ScZrNi4Al2 in No. 187, gallium replacing aluminum, dopant: Ga, 12.5%
functional: mBEEF
density of states within about 0.4 eV of the Fermi level: 0.612 states/eV per atom

Cu3Ag3Sn2 in P21/m, 2 + 2 superlattice
functional: DFT (LDA)
density of states within about 0.4 eV of the Fermi level: 0.278 states/eV per atom

CdSnAsSb in No. 8
functional: rev-vdW-DF2
density of states within about 0.4 eV of the Fermi level: 0.121 states/eV per atom

YHf2N3 in No. 12, carbon replacing nitrogen (site 1 of 2), 1/15 substitution
functional: DFT (r2SCAN)
density of states within about 0.4 eV of the Fermi level: 0.220 states/eV per atom

Sc2C in No. 164
functional: rev-vdW-DF2
density of states within about 0.4 eV of the Fermi level: 0.843 states/eV per atom

Ti10VSb5 in No. 5, neutral titanium vacancy (6-fold site), simulation box of 32 atoms
functional: DFT (r2SCAN)
density of states within about 0.4 eV of the Fermi level: 0.908 states/eV per atom

MnP-type ZrTe in No. 62
functional: DFT (PBEsol)
density of states within about 0.4 eV of the Fermi level: 0.479 states/eV per atom

LaIr2Ga2 in I4/mmm, Pb substituting for Ga, 1 in 10
functional: HISS
density of states within about 0.4 eV of the Fermi level: 0.336 states/eV per atom

W3Mo3Cr2N8 in No. 156, tin replacing molybdenum (site 2 of 3), dopant: Sn, 11.1%
functional: DFT (PBEsol)
remark: doubtful
density of states within about 0.4 eV of the Fermi level: 0.440 states/eV per atom
net spin moment of the cell: 0.002 μB
largest spin moment on one atom: 1.384 μB

Ta3W2N5 in No. 38, neutral tantalum vacancy (site 3 of 3), simulation box of 50 atoms
functional: SOGGA
density of states within about 0.4 eV of the Fermi level: 0.290 states/eV per atom

CsCl-type RhIn in Pm-3m, Ni substituting for Rh, 12.5% Ni
functional: mTASK
density of states within about 0.4 eV of the Fermi level: 0.475 states/eV per atom

Hf4GaN2 in No. 11
functional: DFT (PBEsol)
remark: doubtful: it relaxed to a cell whose proportions differ from the given one's by over 8%
density of states within about 0.4 eV of the Fermi level: 0.344 states/eV per atom

Ni3CuAl2 in No. 123, neutral antisite nickel on the copper sublattice, simulation box of 24 atoms
functional: DFT (LDA)
remark: doubtful: the average over energy may be far from the value at the Fermi level itself, and can even change the other way
density of states within about 0.4 eV of the Fermi level: 0.572 states/eV per atom

W3RhB3 in No. 63, neutral boron interstitial, simulation box of 42 atoms
functional: hybrid DFT (HSE06)
density of states within about 0.4 eV of the Fermi level: 0.292 states/eV per atom

NbW2 in No. 227
functional: DFT (r2SCAN)
density of states within about 0.4 eV of the Fermi level: 0.935 states/eV per atom

LuCu2O4 in No. 88, -2% [001] uniaxial strain
functional: DFT (PBEsol)
density of states within about 0.4 eV of the Fermi level: 0.396 states/eV per atom
spin polarisation near the Fermi level: 27.24 %
largest spin moment on one atom: 0.234 μB
energy relative to the unstrained cell: 4.270 meV/atom
uniaxial stress, positive in tension: -6.464 GPa

FeIr5 in No. 123, aluminum replacing iron, 1/8 substitution
functional: DFT (r2SCAN)
density of states within about 0.4 eV of the Fermi level: 0.829 states/eV per atom
spin polarisation near the Fermi level: -0.25 %
net spin moment of the cell: 3.673 μB
largest spin moment on one atom: 3.073 μB

V5Au in No. 65, silver replacing gold, 1/4 substitution
functional: r²SCAN+SOC
density of states within about 0.4 eV of the Fermi level: 0.965 states/eV per atom

Cu3Nb2O8 in No. 2, titanium replacing niobium, 1/4 substitution
functional: DFT (PBEsol)
remark: not the ground state; doubtful: the moment doesn't fit the electron count, so bands are partly filled on this k-mesh
density of states within about 0.4 eV of the Fermi level: 0.350 states/eV per atom
spin polarisation near the Fermi level: -1.03 %
net spin moment of the cell: 4.178 μB
largest spin moment on one atom: 0.498 μB

TiCr2 in Fd-3m, Si substituting for Ti, 1 in 8
functional: DFT (PBEsol)
density of states within about 0.4 eV of the Fermi level: 0.686 states/eV per atom

TiCo2Al3 in P4/mmm, Zn substituting for Al (8-fold site), 1 in 12
functional: vdW-DF3-opt2
density of states within about 0.4 eV of the Fermi level: 0.615 states/eV per atom

TiMoCN in P-3m1
functional: r²SCAN-L
density of states within about 0.4 eV of the Fermi level: 0.494 states/eV per atom
spin polarisation near the Fermi level: 9.67 %
largest spin moment on one atom: 0.548 μB

PrCoCuB2 in No. 22
functional: SCAN+rVV10
density of states within about 0.4 eV of the Fermi level: 0.729 states/eV per atom
spin polarisation near the Fermi level: 47.53 %
largest spin moment on one atom: 2.001 μB

TiZrN2 in C2/m
functional: DFT (PBEsol)
density of states within about 0.4 eV of the Fermi level: 0.384 states/eV per atom